Calculated properties

Compound	Symmetry	System	Functional	Remark	Result	measured
ordered zinc-blende SiGe	-	W diffusing interstitially, neutral	RPA+ on HSE06's orbitals	At the highest saddle the closed shell isn't the lowest electronic state; If the spin changes on the way, to 2 unpaired electrons, the barrier in r2SCAN could be as low as 2.16 eV; If the spin changes on the way, to 2 unpaired electrons, the barrier in HSE06 could be as low as 2.18 eV; If the spin changes on the way, to 4 unpaired electrons, the barrier in r2SCAN in the smaller cell could be as low as 2.20 eV; HSE06's own value at that k-point differs by 0.33 eV from that with the cell's usual sampling, so the defect's levels disperse or its state differs	migration barrier in all three dimensions 2.57 eV	-
hexagonal La₂O₃	-	Ca diffusing interstitially, +2 charge state	HSE06 hybrid DFT	-	migration energy in the (0 0 1) plane 1.32 eV	-
TiO2	-	Mg migration by the interstitial mechanism, rutile, charge +2	RPA+ on r²SCAN's orbitals	this method missed its lab check	migration barrier along [0 0 1] 0.35 eV	-
Al	Fm-3m	Ag migration by the vacancy mechanism, fcc, on Al's site, paired with a vacancy of Al	r2SCAN meta-GGA	-	energy barrier for three-dimensional migration 0.77 eV; maximum saddle-point energy of jumps in which the solute moves 0.56 eV; activation energy of the diffusion coefficient 1.42 eV; energy of vacancy formation 0.79 eV; solute-vacancy binding energy (positive when binding is favorable) 0.13 eV	Al (fcc, Fm-3m): activation energy of diffusion = 1.21 eV (for Ag)
rhombohedral LiTaO₃	-	B diffusing interstitially, +3 charge state	CCSD(T) embedded in RPA+	this method missed its lab check	migration barrier along [1 2 1̄] 1.22 eV	-
MgO	-	Zn migration by the interstitial mechanism, rock-salt, charge +2	RPA+ on HSE06's orbitals	this method missed its lab check	migration barrier in all three dimensions 0.92 eV	-
pyrochlore Y₂Mn₂O₇	-	Y vacancy migration, ion charge: 3, path: the easiest	r²SCAN+U on a learned potential's paths	-	activation energy for migration 3.01 eV	-
BAs	F-43m	S migration by the interstitial mechanism, zinc-blende, charge 0	HSE06 hybrid DFT	-	energy barrier for three-dimensional migration 1.17 eV	-
zinc-blende ZnS	-	O diffusing interstitially, -2 charge state	CCSD(T) embedded in RPA+	this method missed its lab check	migration barrier in all three dimensions 1.67 eV	-
SiC	-	Co migration by the interstitial mechanism, 3C, charge 0, unpaired electrons: 1	HSE06 hybrid DFT	this method missed its lab check	migration barrier in all three dimensions 2.39 eV	-
AlAs	-	Ga diffusing interstitially, +1 charge state	RPA+ on HSE06's orbitals	-	migration barrier in all three dimensions 1.28 eV	-
monteponite (CdO)	-	O vacancy migration, ion charge: -2, path: the easiest	HSE06 on a learned potential's paths	-	activation energy for migration 1.20 eV	-
zircon-type HfSiO₄	-	Zn diffusing interstitially, neutral	r2SCAN meta-GGA	-	migration barrier along [0 0 1] 0.48 eV; upper limit of the migration energy for three-dimensional diffusion 1.74 eV	-
Ba₂SrAl₂P₄	C2/m, #12	Ba vacancy migration, ion charge: 2, path: the easiest	HSE06 on a learned potential's paths	-	activation energy for migration 0.74 eV	-
InP	F-43m	N migration by the interstitial mechanism, zinc-blende, charge 0, unpaired electrons: 1	HSE06 hybrid DFT	In r2SCAN, at the highest saddle, a mostly filled level lies 0.20 eV above the host's conduction edge, so with that method's gap the defect may not hold this charge there	energy barrier for three-dimensional migration 1.44 eV	-
Al₈SbAs₇	F4̄3m, #216	Al diffusing interstitially, ion charge: 3, path: the easiest	HSE06 on a learned potential's paths	-	activation energy for migration 1.19 eV	-
Sc2O3	Ia-3	N migration by the interstitial mechanism, bixbyite, charge +3	r2SCAN meta-GGA	-	energy barrier for three-dimensional migration 0.61 eV	-
bulk 2H-WSe₂	-	Co diffusing interstitially, +1 charge state, unpaired electrons: 2	r2SCAN meta-GGA	-	migration energy in the (0 0 1) plane 0.59 eV; upper limit of the migration energy for three-dimensional diffusion 2.32 eV	-
GaP	-	Hf diffusing interstitially, neutral, unpaired electrons: 2	HSE06 hybrid DFT	-	energy barrier for three-dimensional migration 1.21 eV	-
bixbyite In₂O₃	-	Cr diffusing interstitially, +3 charge state, unpaired electrons: 3	r2SCAN meta-GGA	r2SCAN's barrier changed by -0.30 eV from the smaller supercell to the larger, so it may not be converged in the cell's size	energy barrier for three-dimensional migration 1.65 eV	-
ZnTe	-	Ca–vacancy pair moving on the Zn sublattice, -2 charge state	r2SCAN meta-GGA	-	energy barrier for three-dimensional migration 1.65 eV; maximum saddle-point energy of jumps in which the solute moves 0.35 eV	-
Al2O3	C2/m	La migration by the vacancy mechanism, θ-phase, on Al's site, paired with a vacancy of Al, charge -3	HSE06 hybrid DFT	The r2SCAN search in the smaller supercell gave a path whose top lies 0.3 eV above this path's highest saddle in that same cell	migration barrier along [0 1 0] 2.78 eV	-
GaAs	-	P diffusing interstitially, -1 charge state	HSE06 hybrid DFT	-	migration barrier in all three dimensions 0.91 eV	-
GdAlO₃ perovskite	Pnma, #62	Gd vacancy migration, ion charge: 3, path: the easiest	r²SCAN on a learned potential's paths	-	activation energy for migration 4.40 eV	-
hexagonal BN	-	Ru diffusing interstitially, +1 charge state, unpaired electrons: 1	r2SCAN meta-GGA	If the spin changes on the way, to 3 unpaired electrons, the barrier in r2SCAN could be as low as 1.15 eV; If the spin changes on the way, to 3 unpaired electrons, the barrier in HSE06 could be as low as 1.23 eV	migration energy in the (0 0 1) plane 1.47 eV	-
AlN	-	Zn diffusing interstitially, +2 charge state	RPA+ on HSE06's orbitals	this method missed its lab check	diffusion barrier in the (0 0 1) plane 0.91 eV	-
monoclinic ZrO₂	-	S–vacancy pair moving on the O sublattice, neutral	HSE06 hybrid DFT	In HSE06, in the smaller cell, the end of a hop relaxed to below the form that HSE06's barrier counts from, so that barrier may be too low by about 0.1 eV; this method missed its lab check	migration barrier along [0 1 0] 2.61 eV	-
WS2	-	Cl migration by the interstitial mechanism, bulk 2H, charge -1	HSE06 hybrid DFT	r2SCAN's barrier changed by -0.32 eV from the smaller supercell to the larger, so it may not be converged in the cell's size; r2SCAN's value in the smaller cell, where this and the later corrections are taken, differs from the larger cell's by 0.30 eV; this method missed its lab check	diffusion barrier in the (0 0 1) plane 1.51 eV	-
ZnO	-	He migration by the interstitial mechanism, wurtzite, charge 0	r2SCAN meta-GGA	this method missed its lab check	migration barrier along [0 0 1] 0.93 eV	-
polar orthorhombic HfO₂	-	O vacancy migration, +2 charge state	HSE06 hybrid DFT	not checked against measurements	migration barrier for the third-shortest hop (2.65 Å) 0.72 eV	-
W	-	Mn–vacancy pair moving on the W sublattice	r2SCAN meta-GGA	-	energy barrier for three-dimensional migration 1.95 eV; maximum saddle-point energy of jumps in which the solute moves 1.02 eV; activation energy of the diffusion coefficient 5.47 eV; energy of vacancy formation 3.67 eV; solute-vacancy binding energy (positive when binding is favorable) 0.15 eV	-
rhombohedral LaAlO₃	-	Pt diffusing interstitially, neutral	r2SCAN meta-GGA	-	energy barrier for three-dimensional migration 1.20 eV	-